Calculated properties

| formula | space group | case | method | remark | result |
|---|---|---|---|---|---|
| PtSi(101) on a SrP(10-10) substrate | - | - | r2SCAN+rVV10 with HSE06 band edges | this method failed a lab check: a barrier's change between two metals on one substrate | n-SBH 0.56 eV; p-SBH 0.57 eV |
| Hf2GeS4Se2 | Cm | at the lattice parameters of Hf2ZrS4Se2 | r2SCAN+D3(BJ) | - | lowest Γ-point phonon frequency excluding acoustic modes (imaginary reported as negative) 54.00 cm-1 |
| W2(PO4)3 | P2_1/c | - | r2SCAN+U shifted to the HSE06 gap | - | calculated absorption edge offset above Eg 0.06 eV; photon energy hν at the 10 per micron onset of direct absorption 3.91 eV; direct contribution to the absorption coefficient at 589 nm 2.0 per μm; ideal solar cell efficiency η (thickness L = 0.5 μm, direct absorption) 24.5 % |
| SrNi3Rh4O12 | Im-3 | - | r2SCAN+U | - | logarithmic derivative of the magnetic moment with respect to volume 1.23; modulus of hydrostatic compression 214 GPa |
| CaSn2 | Cmmm | - | r2SCAN | - | nearest-neighbour Ca–Sn distance 3.24 Å; minimum Sn–Sn interatomic distance 3.24 Å |
| Sr2MnO3F | P4/nmm | - | r2SCAN+U | - | one-dimensional rms displacement of Sr atoms at 0 K 0.039 Å; one-dimensional rms displacement of Mn atoms at 0 K 0.036 Å; one-dimensional rms displacement of O atoms at 0 K 0.059 Å; one-dimensional rms displacement of F atoms at 0 K 0.076 Å |
| VSi | P2_13 | - | PET-OMAD-S (machine-learned potential) | - | cell volume per atom 13.0 Å³/atom |
| SrCoAuP | P4/nmm | - | r2SCAN | - | Sr 4d projected DOS at the Fermi level (states/eV per Sr atom) 0.45; Co 3d projected DOS at the Fermi level (states/eV per Co atom) 0.75; Au 5d projected DOS at the Fermi level (states/eV per Au atom) 0.050; P 3p projected DOS at the Fermi level (states/eV per P atom) 0.34 |